β-Ga2O3 in C2/m
functional: SCAN
cell volume (Z = 4): 210.2 Å³

Sc<sub>4</sub>Pd<sub>3</sub>Si<sub>5</sub> in #6
functional: DFT-r2SCAN
unit cell volume: 196.4 Å³
number of formula units Z: 1

Pb2NbSnO6 in P4/mmm
functional: DFT-PBE
unit cell volume: 141.4 Å³
number of atoms in the cell: 10

titanium(IV) selenide in #137
functional: DFT-PBEsol
conventional cell volume: 123.6 Å³
number of formula units Z: 2

Sr7Sc6ZrO18 in R-3
functional: DFT-r2SCAN
unit cell volume (hexagonal axes): 1396 Å³
number of formula units Z: 3
volume per atom: 14.54 Å³

CaRh<sub>2</sub>O<sub>4</sub> in #227
functional: DFT-PBE
cell volume: 723.5 Å³
number of atoms in the cell: 56

foordite (tin niobate)
functional: optB86b-vdW
volume of the unit cell: 469.4 Å³
number of formula units Z: 4

Zr<sub>4</sub>C<sub>2</sub>SbS in #187
functional: DFT-r2SCAN
unit cell volume: 134.1 Å³
number of atoms in the cell: 8

La<sub>2</sub>PtO<sub>5</sub> in #4
functional: DFT-r2SCAN
unit-cell volume: 431.7 Å³
number of atoms in the cell: 32

TiNb<sub>14</sub>Mo in #65
functional: DFT-r2SCAN
unit cell volume (Z = 2): 569.0 Å³

Ti<sub>5</sub>GaAs<sub>2</sub> in #140
functional: DFT-r2SCAN
cell volume V (32 atoms): 502.1 Å³

ZrNiSn in P-62m
functional: DFT-r2SCAN
volume of the conventional unit cell: 160.4 Å³
number of formula units Z: 3

SrTi(PO<sub>4</sub>)<sub>2</sub> in #15
functional: DFT-r2SCAN
unit cell volume: 623.5 Å³
number of formula units Z: 4

Cu<sub>2</sub>CoIrS<sub>4</sub> in #6
functional: r2SCANh
remark: doubtful
unit cell volume: 138.2 Å³
number of atoms in the cell: 8
volume per atom: 17.27 Å³

SnSi<sub>2</sub>O<sub>6</sub> in #5
functional: DFT-PBE
conventional cell volume (Z = 2): 258.8 Å³

In2O3 in P63/mmc
functional: SevenNet-l3i5 (machine-learned potential)
unit cell volume (Z = 2): 140.0 Å³
volume per atom: 14.00 Å³